DFT results

crystal; theory; remark; κ_tot(300 K) [W m⁻¹ K⁻¹]; κ_el(300 K) [W m⁻¹ K⁻¹]; κ_L(300 K) [W m⁻¹ K⁻¹]
amorphous Ni–Ta–Zr–P (51 at.% Ni, 24 at.% Ta, 14 at.% Zr and 11 at.% P); r2SCAN meta-GGA; "a learned potential made the glass; this method failed its lab check"; 4.38; 3.84; 0.54
amorphous Ca70Ti30; r2SCAN meta-GGA; "a learned potential made the glass; the alloy has partly unmixed; this method failed its lab check"; 6.56; 6.14; 0.41
amorphous Cu31Zr27Zn26Si16; r2SCAN meta-GGA; "a learned potential made the glass; some cells are partly ordered; this method failed its lab check"; 4.20; 3.62; 0.58